Computed values

Within r²SCAN shifted to the HSE06 gap, RbEu3F10 [No. 225] is found to have a refractive index in the long-wavelength limit of 1.51, a clamped-ion dielectric permittivity ε(∞) of 2.28, an optical constant n at 589 nm of 1.52, an Abbe number of 87, an absorption threshold for vertical transitions at α = 1 μm⁻¹ of 5.12 eV and a theoretical absorption threshold measured from the band-gap energy of 0.00 eV.
Within r²SCAN shifted to the HSE06 gap, Zn3GeF8 [Cm] is found to have a refractive index in the long-wavelength limit of 1.50, a clamped-ion dielectric permittivity ε(∞) of 2.25, an optical constant n at 589 nm of 1.52, a Δn (long-wavelength limit) of 0.028, a birefringence at a wavelength of 589 nm of 0.031 and an Abbe number of 45.
MnC4N6 [No. 136] was studied in r²SCAN shifted to the HSE06 gap, where its refractive index in the long-wavelength limit equals 1.64, its clamped-ion dielectric permittivity ε(∞) equals 2.70, its optical constant n at 589 nm equals 1.67, its Δn (long-wavelength limit) equals 0.461, its birefringence at a wavelength of 589 nm equals 0.488 and its Abbe number equals 37.
Na5AtBr4 [C2/m] was studied in r²SCAN+rVV10 shifted to the HSE06 gap, where its refractive index in the long-wavelength limit equals 1.77, its clamped-ion dielectric permittivity ε(∞) equals 3.12, its optical constant n at 589 nm equals 1.80, its Δn (long-wavelength limit) equals 0.006, its birefringence at a wavelength of 589 nm equals 0.008 and its Abbe number equals 28.
Within r²SCAN+U shifted to the HSE06 gap, pyroxene CaCoGe2O6 is found to have a refractive index in the long-wavelength limit of 1.84, a clamped-ion dielectric permittivity ε(∞) of 3.40, an optical constant n at 589 nm of 1.88, a Δn (long-wavelength limit) of 0.050, a birefringence at a wavelength of 589 nm of 0.053 and an Abbe number of 38.
RbAuSe [Cmcm] was studied in r²SCAN+rVV10 shifted to the HSE06 gap, where its refractive index in the long-wavelength limit equals 2.22, its clamped-ion dielectric permittivity ε(∞) equals 4.94, its optical constant n at 589 nm equals 2.35, its Δn (long-wavelength limit) equals 0.392, its birefringence at a wavelength of 589 nm equals 0.471 and its Abbe number equals 12.
Within r²SCAN shifted to the HSE06 gap, Cs3Ca2PbF9 [No. 164] is found to have a refractive index in the long-wavelength limit of 1.57, a clamped-ion dielectric permittivity ε(∞) of 2.46, an optical constant n at 589 nm of 1.58, a Δn (long-wavelength limit) of 0.000, a birefringence at a wavelength of 589 nm of 0.000 and an Abbe number of 57.
PbSnPoSe [R3m] was studied in r²SCAN+rVV10 shifted to the HSE06 gap, where its refractive index in the long-wavelength limit equals 5.68, its clamped-ion dielectric permittivity ε(∞) equals 32.2, its optical constant n at 589 nm equals 5.80, its Δn (long-wavelength limit) equals 0.126, its birefringence at a wavelength of 589 nm equals 0.477 and its absorption threshold for vertical transitions at α = 1 μm⁻¹ equals 0.44 eV.
cubic Mg3B7O13Br was studied in r²SCAN shifted to the HSE06 gap, where its refractive index in the long-wavelength limit equals 1.68, its clamped-ion dielectric permittivity ε(∞) equals 2.84, its optical constant n at 589 nm equals 1.70, its Abbe number equals 80, its absorption threshold for vertical transitions at α = 1 μm⁻¹ equals 8.04 eV and its theoretical absorption threshold measured from the band-gap energy equals 0.13 eV.
RbBiBeS3 [No. 11] was studied in r²SCAN+rVV10 shifted to the HSE06 gap, where its refractive index in the long-wavelength limit equals 2.40, its clamped-ion dielectric permittivity ε(∞) equals 5.74, its optical constant n at 589 nm equals 2.57, its Δn (long-wavelength limit) equals 0.274, its birefringence at a wavelength of 589 nm equals 0.359 and its Abbe number equals 10.
PbLu2Se4 [Pnma] was studied in r²SCAN+rVV10 shifted to the HSE06 gap, where its refractive index in the long-wavelength limit equals 2.85, its clamped-ion dielectric permittivity ε(∞) equals 8.12, its optical constant n at 589 nm equals 3.13, its Δn (long-wavelength limit) equals 0.022, its birefringence at a wavelength of 589 nm equals 0.019 and its absorption threshold for vertical transitions at α = 1 μm⁻¹ equals 2.93 eV.
Within r²SCAN shifted to the HSE06 gap, Ca3BN3 [P4/mmm] is found to have a refractive index in the long-wavelength limit of 2.20, a clamped-ion dielectric permittivity ε(∞) of 4.85, an optical constant n at 589 nm of 2.40, a Δn (long-wavelength limit) of 0.414, a birefringence at a wavelength of 589 nm of 0.496 and an absorption threshold for vertical transitions at α = 1 μm⁻¹ of 2.25 eV.
C14H6Dy2K2O18 [No. 2] was studied in r²SCAN+rVV10 shifted to the HSE06 gap, where its refractive index in the long-wavelength limit equals 1.70, its clamped-ion dielectric permittivity ε(∞) equals 2.90, its optical constant n at 589 nm equals 1.73, its Δn (long-wavelength limit) equals 0.196, its birefringence at a wavelength of 589 nm equals 0.215 and its Abbe number equals 32.
Within r²SCAN shifted to the HSE06 gap, BiGa2RuO8 [No. 65] is found to have a refractive index in the long-wavelength limit of 2.77, a clamped-ion dielectric permittivity ε(∞) of 7.68, an optical constant n at 589 nm of 3.24, a Δn (long-wavelength limit) of 0.634, a birefringence at a wavelength of 589 nm of 0.749 and an absorption threshold for vertical transitions at α = 1 μm⁻¹ of 1.44 eV.
Within r²SCAN shifted to the HSE06 gap, Na2U2O7 [C2/m] is found to have a refractive index in the long-wavelength limit of 1.96, a clamped-ion dielectric permittivity ε(∞) of 3.82, an optical constant n at 589 nm of 2.01, a Δn (long-wavelength limit) of 0.067, a birefringence at a wavelength of 589 nm of 0.044 and an Abbe number of 23.
Within r²SCAN shifted to the HSE06 gap, Ga4B6O15 [No. 146] is found to have a refractive index in the long-wavelength limit of 1.64, a clamped-ion dielectric permittivity ε(∞) of 2.68, an optical constant n at 589 nm of 1.65, a Δn (long-wavelength limit) of 0.032, a birefringence at a wavelength of 589 nm of 0.033 and an Abbe number of 73.